{"compound": "Mg3Zn9Al2", "space_group": "Immm", "method": "r2SCAN meta-GGA", "plasma energy ħω_p [eV]": 6.57, "Fermi velocity v_F (rms) [×10⁵ m/s]": 9.79, "product of resistivity and mean free path [×10⁻¹⁶ Ω m²]": 11.7, "minimum plasma energy ħω_p [eV]": 6.26, "maximum plasma frequency [eV]": 7.14, "ρλ along the most favorable axis [×10⁻¹⁶ Ω m²]": 10.4}